First-principles data

Calculations on tin-119 Mössbauer spectra of Ba2Pd6InSn intermetallic in C2/m with r2SCAN yield an isomeric shift of Sn referred to CaSnO3 or SnO2 of 1.73 mm/s, a quadrupole splitting ΔEQ of Sn of 1.64 mm/s, a Vzz(Sn) of -19.7 ×10²¹ V/m² and a quadrupole asymmetry parameter for tin of 0.06.

Calculations on Sc2O3 in P63/mmc (on the lattice of In2O3) with LDA yield a minimum optical phonon frequency ω_min at the Γ point (imaginary modes negative) of 42.11 cm⁻¹.

Calculations on calcium yttrium telluride (CaYTe2) in R-3m with r2SCAN+rVV10 yield a calcium 3d density of states at the Fermi energy per eV per calcium atom of 0.29, an yttrium 4d density of states at the Fermi energy per eV per yttrium atom of 1.11, a tellurium 5s density of states at the Fermi energy per eV per tellurium atom of 0.004 and a tellurium 5p density of states at the Fermi energy per eV per tellurium atom of 0.064.

With r2SCAN, we obtain for Y2Ir2Ga intermetallic in C2/c an interband imaginary permittivity ε″ at 3 eV of 14 and an interband imaginary permittivity ε″ at 5 eV of 7.2.